With r2SCAN, harmonic, at constant volume, we obtain for tetragonal CaNiBN (P4/nmm) a harmonic vibrational heat capacity at 298 K calculated with r2SCAN of 76.8 J/(mol K).